Calculated properties

orthorhombic Ag2 Au1 Zr1 in Pmm2 / PET-MAD-S 1.6 (machine-learned potential) (remark: doubtful: it relaxed to a cell whose proportions differ from the given one's by over 8%; without LO-TO splitting) / top zone-centre optical mode: 163 cm^-1
rhombohedral Mo1 Ta3 Zr2 in R-3m / r2SCAN meta-GGA / average QTAIM charge of Zr: 1.27 e / average QTAIM charge of Ta: -0.44 e / average QTAIM charge of Mo: -1.23 e
tetragonal Al1 Cu1 Hg2 S4 in I-4, negative charge carriers (e⁻) / HSE06 with spin–orbit coupling / Seebeck coefficient S at T = 900 K and doping concentration 1e+18 cm⁻³: -413 uV/K / Seebeck coefficient S at T = 900 K and doping concentration 1e+19 cm⁻³: -224 uV/K / Seebeck coefficient S at T = 900 K and doping concentration 1e+20 cm⁻³: -83 uV/K
Na2SrBe2F8 in R-3m / r2SCAN shifted to the HSE06 gap / refractive index in the long-wavelength limit: 1.39 / high-frequency relative permittivity: 1.95 / optical constant n at 589 nm: 1.40 / static electronic birefringence: 0.006 / birefringence at 589 nm: 0.007 / constringence: 130